| Formula | Space group | Method | Unscreened plasma energy of free electrons [eV] | Least unscreened plasma energy over polarisations [eV] | Lowest plasmon [eV] | Plasmonic quality −ε1/ε2 at 633 nm | Sunlight absorbed by an opaque piece [%] | Daylight through a 10 nm film [%] |
|---|---|---|---|---|---|---|---|---|
| Hg3Y | P6_3/mmc, hexagonal | r²SCAN | 5.18 | 5.11 | 11.14 | 0.93 | 29 | 30 |